Within G0W0 with the Bethe-Salpeter equation (from r²SCAN), Y$_2$O$_2$(O$_2$) in C2/m is found to have a lowest G₀W₀-BSE excitation energy at Q = 0 of 4.85 eV and a calculated E$_b$ of the optical-gap exciton of 1.86 eV.
CsLuO2 in R-3m was studied in G0W0 with the Bethe-Salpeter equation (from r²SCAN), where its lowest G₀W₀-BSE excitation energy at Q = 0 equals 4.48 eV and its calculated E$_b$ of the optical-gap exciton equals 0.37 eV.
CsHg$_5$Cl$_{11}$ in C2/m was studied in G0W0 with the Bethe-Salpeter equation (from r²SCAN), where its lowest G₀W₀-BSE excitation energy at Q = 0 equals 4.51 eV and its calculated E$_b$ of the optical-gap exciton equals 0.71 eV.
Within G0W0 with the Bethe-Salpeter equation (from r²SCAN), CsB3O5 in Cc is found to have a lowest G₀W₀-BSE excitation energy at Q = 0 of 7.27 eV and a calculated E$_b$ of the optical-gap exciton of 1.38 eV.